First-principles data

Cu₃FeSe₄ (#215); SevenNet-l3i5 (machine-learned potential); volume of the unit cell: 177.6 Å³; number of formula units Z: 1
InAlGa₂P₄ (#38); HSE; unit-cell volume: 347.2 Å³; number of formula units Z: 2
Y₆Ru₅Ag (#71); GGA-PBEsol; unit cell volume (Z = 2): 467.0 Å³
Rb₃K₂AgSb₂ (#166); GGA-PBEsol; unit cell volume (hexagonal axes): 914.4 Å³; number of formula units Z: 3
Cs₂CuSbBr₆ (#225); HSEsol; conventional cell volume: 1270 Å³; number of formula units Z: 4; volume per atom: 31.74 Å³
PbSnSTe (#123); GGA-PBE; volume of the conventional unit cell: 122.7 Å³; number of atoms in the cell: 4
GeZrTi₂O₈ (#89); GGA-PBEsol; cell volume V (Z = 1): 118.5 Å³
In2Al2N3P (P3m1); rMS-RPBEl; unit-cell volume: 120.8 Å³; number of atoms in the cell: 8; volume per atom: 15.09 Å³
Cs₃Ce₂YSe₆ (#12); r2SCAN+rVV10; unit cell volume: 815.3 Å³; number of atoms in the cell: 24
RbK5P2 (P3m1); PBEsol+D3(BJ); volume of the unit cell: 260.1 Å³; number of formula units Z: 1; volume per atom: 32.51 Å³
ScGaIn₂O₆ (#146); SevenNet-l3i5 (machine-learned potential); unit cell volume (hexagonal axes): 361.0 Å³; number of atoms in the cell: 30
Si₇Ge (#8); r²SCAN; volume of the unit cell: 326.3 Å³; number of atoms in the cell: 16; volume per atom: 20.39 Å³
scandium monotelluride (ScTe) (#129); r²SCAN; volume of the unit cell (Z = 2): 102.2 Å³; volume per atom: 25.55 Å³
WSnS₃Se (#156); PBE+D3(BJ); conventional cell volume (Z = 1): 120.9 Å³
In₂GaAlS₄ (#82); r²SCAN; unit cell volume: 395.6 Å³; number of atoms in the cell: 16; volume per atom: 24.73 Å³
C14H17N3O3 (P-1); r2SCAN+rVV10; volume of the conventional unit cell: 611.2 Å³; number of formula units Z: 2
Ag₄PtSe₃ (#15); r2SCAN+rVV10; cell volume: 643.8 Å³; number of formula units Z: 4
fluorite-type PtSn2 (Fm-3m); GGA-PBEsol; unit cell volume: 268.6 Å³; number of formula units Z: 4
HfCo₆Ga₅ (#65); GGA-PBEsol; unit cell volume (24 atoms): 289.2 Å³; volume per atom: 12.05 Å³
Ba₂ZrTiSe₆ (#225); r²SCAN; unit cell volume (40 atoms): 1096 Å³
RbMnSb (#129); GGA-PBEsol (remark: not the ground state); volume of the unit cell (Z = 2): 182.4 Å³
MgGa₂Se₂Te₂ (#1); GGA-PBEsol; cell volume V (Z = 1): 197.4 Å³; volume per atom: 28.20 Å³
TaS (Cm); r2SCAN+rVV10; unit cell volume (Z = 4): 130.0 Å³
La₂Pd₃Al₅ (#72); r²SCAN; unit-cell volume (Z = 4): 794.0 Å³
C16H4F6P2Se2 (P-1); HSE06+D3; unit-cell volume: 395.7 Å³; number of atoms in the cell: 30
YNi₂Mg₃ (#191); GGA-PBEsol; conventional cell volume (Z = 1): 108.9 Å³; volume per atom: 18.14 Å³
Sc₂AlN₃ (#139); LDA; cell volume (12 atoms): 121.7 Å³
MgPd₆Ga (#123); MACE-MPA-0 (machine-learned potential); volume of the unit cell (Z = 1): 124.7 Å³; volume per atom: 15.59 Å³
hcp Al (P63/mmc); EAM (force field); cell volume V: 34.03 Å³; number of atoms in the cell: 2; volume per atom: 17.02 Å³
InCr₃S₆ (#148); r²SCAN; unit cell volume (hexagonal axes): 585.6 Å³; number of formula units Z: 3
β-tin Si (I41/amd); GGA-PBEsol; unit-cell volume: 60.16 Å³; number of atoms in the cell: 4
Au3GaO4 (Cmmm); r²SCAN; unit cell volume: 212.3 Å³; number of atoms in the cell: 16; volume per atom: 13.27 Å³